Calculated properties

1. Ga2CO in R-3m, No. 166: DFT-PBEsol cell volume (hexagonal axes) 263.9 Å³, number of formula units Z 6
2. Co2Ni12CuAg in Cmmm: DFT-PBEsol unit cell volume (32 atoms) 346.7 Å³, volume per atom 10.83 Å³
3. Sr4SiSe2 in Amm2: DFT (r2SCAN) cell volume (Z = 20) 4563 Å³, volume per atom 32.59 Å³
4. NbPd2 in Immm, No. 71: optB88-vdW unit-cell volume 95.42 Å³, number of formula units Z 2, volume per atom 15.90 Å³
5. CsLiNb2Se6 in R32: DFT-PBEsol cell volume V (hexagonal axes) 729.8 Å³, number of formula units Z 3
6. PtTe in R-3m, No. 166: DFT (r2SCAN) cell volume V (hexagonal axes, 12 atoms) 283.4 Å³
7. Ba4CuInBi4 in I222: DFT (r2SCAN) unit cell volume 779.4 Å³, number of atoms in the cell 20
8. SnGeO4 in Pmmm: DFT (r2SCAN) cell volume V 129.1 Å³, number of atoms in the cell 12
9. rock-salt BaS in Fm-3m: r²SCANh volume of the conventional unit cell (8 atoms) 265.3 Å³
10. PbSc4S3 in I4/mmm: r²SCAN+rVV10 unit cell volume (Z = 2) 317.4 Å³
11. ordered In0.75Ga0.25Se in P3m1, No. 156: PBE+D3(BJ) unit cell volume 225.6 Å³, number of atoms in the cell 8
12. RbGa3 in I-4m2, No. 119: r²SCAN+rVV10 unit cell volume 581.0 Å³, number of atoms in the cell 24